{"compound": "Ge₂Sn₉C", "space_group": "P3m1", "method": "PBEsol", "unit cell volume (12 atoms) [Å³]": 354.5, "volume per atom [Å³]": 29.54}
{"compound": "Al₅InP₂As₄", "space_group": "P3m1", "method": "PBEsol", "unit cell volume (Z = 1) [Å³]": 274.5}
{"compound": "LaAu4", "space_group": "I4/mmm", "method": "r²SCAN+rVV10", "unit cell volume (10 atoms) [Å³]": 213.3}
{"compound": "YTeSe₄", "space_group": "Cmc2₁", "method": "optB86b-vdW", "unit cell volume (24 atoms) [Å³]": 702.5}